First-principles data

[HSE06 hybrid DFT] W2Sn2Te5S3 (P1) (remark: doubtful: it includes the strain energy of another functional's geometry): mixing enthalpy with respect to Cm WSnTe4 and Cm WSnS4 = -11.39 meV atom⁻¹